Simulation summary

NbLaSr2O6 [No. 12] | r2SCAN | unit cell volume (20 atoms): 303.8 Å³
ordered Rb0.5K0.5AgSe [No. 99] | PET-MAD-S 1.6 (machine-learned potential) | unit cell volume: 164.1 Å³ | number of atoms in the cell: 6 | volume per atom: 27.35 Å³
AlLiB2 [No. 160] | r2SCAN | unit cell volume (hexagonal axes, Z = 3): 132.7 Å³ | volume per atom: 11.06 Å³
PbTe [No. 194] | PBEsol | unit cell volume (Z = 2): 135.9 Å³